Simulation summary

| Compound | Symmetry | Functional | Unscreened free-carrier plasma energy ħω_p [eV] | Smallest eigenvalue of the unscreened plasma frequency tensor [eV] | ħω of the lowest plasmon [eV] | Solar absorptance of an opaque sample [%] | Daylight transmission at 10 nm thickness [%] | Width of the hyperbolic frequency range [eV] |
|---|---|---|---|---|---|---|---|---|
| Y2Pd3GaSi4 | P-4m2 | r²SCAN | 4.57 | 3.39 | 16.50 | 46 | 26 | 0.00 |